Simulation summary

cubic AgIr4Te8 [F-43m] | r2SCAN+rVV10 | energy above hull 69 meV/atom | cohesive energy 4.37 eV/atom | states at Fermi level 0.52 per eV per atom | unenhanced Sommerfeld coefficient 16.1 mJ/(mol K²) | density 9.13 g/cm³ | formation energy with spin-orbit coupling -0.248 eV/atom
cubic HgTl [Pm-3m] | PET-OMAD-S (machine-learned potential) | mean linear thermal expansion coefficient at 300 K 41.64 10⁻⁶/K | mean Grüneisen parameter at 300 K 2.579 | heat capacity at constant pressure at 300 K 54.48 J/(mol K) | entropy at 298.15 K 135.82 J/(mol K)
tetragonal Ta8Pd [I4/mmm] | r2SCAN | energy above hull 0.0 meV/atom | cohesive energy 7.62 eV/atom | states at Fermi level 0.67 per eV per atom | unenhanced Sommerfeld coefficient 14.22 mJ/(mol K²) | density 16.26 g/cm³ | formation energy with spin-orbit coupling -0.096 eV/atom
tetragonal ZnGa2AlAs4 [I-42m] | r2SCAN | energy above hull 64 meV/atom | cohesive energy 3.15 eV/atom | states at Fermi level 0.33 per eV per atom | unenhanced Sommerfeld coefficient 6.16 mJ/(mol K²) | density 4.87 g/cm³
tetragonal AgMg2GaSe4 [I-42m] | PBEsol | lowest optical phonon at the zone centre (negative if imaginary) 42.53 cm⁻¹ | mean electronic relative permittivity 6.502 | mean linear thermal expansion coefficient at 300 K 4.211 10⁻⁶/K | mean Grüneisen parameter at 300 K 0.436 | heat capacity at constant pressure at 300 K 187.36 J/(mol K) | entropy at 298.15 K 297.60 J/(mol K)
trigonal Fe3As2 [P-3m1] | PBEsol+DMFT | electronic heat capacity coefficient γ 30.890 mJ/(mol K²)
tetragonal TaFeRh2 [P4/mmm] | PBEsol+DMFT | electronic heat capacity coefficient γ 32.856 mJ/(mol K²)
orthorhombic La2(SeO3)3 [Pnma] | r2SCAN | isochoric heat capacity (50 K) 67 J/(mol K) | isochoric heat capacity (100 K) 144 J/(mol K) | isochoric heat capacity (200 K) 227 J/(mol K) | isochoric heat capacity (298 K) 272 J/(mol K) | isochoric heat capacity (600 K) 323 J/(mol K) | isochoric heat capacity (1000 K) 339 J/(mol K)